DFT results

When In6B (C2/m) is calculated with r2SCAN meta-GGA, the density ρ is 6.93 g/cc, the cohesive energy is 2.88 eV per atom and the total DOS at the Fermi energy is 0.38 per eV per atom.
We ran r2SCAN+rVV10 on WBSe (R-3m) and found that its density ρ is 10.56 g/cc, its energy relative to competing phases is 168 meV atom⁻¹, its cohesive energy is 6.12 eV per atom and its total DOS at the Fermi energy is 0.29 per eV per atom.
We ran r2SCAN+rVV10 on a-Ta–Pb–Bi–O (20.2 at.% Ta, 9.1 at.% Pb, 4.4 at.% Bi and 66.3 at.% O) (remark: a learned potential made the glass) and found that its density ρ is 8.094 g/cc, its Young's modulus is 64.074 GPa, its avg. CN of cations is 5.780, its bond length averaged over all bonds is 2.176 Å and its per-atom formation energy is -2.560 eV per atom.
We ran r2SCAN+rVV10 on amorphous Ge9Te71S20 (remark: a learned potential made the glass; the alloy has partly unmixed) and found that its density ρ is 5.10 g/cc.